Simulation summary

CsAcTeSe (#160), +0.5% uniaxial strain along [11-20] by HSE06 → computed lowest direct bandgap 3.075 eV
AgCuGa2Se4 (I-4), at 6 GPa by PBEsol → computed lowest direct bandgap 0.397 eV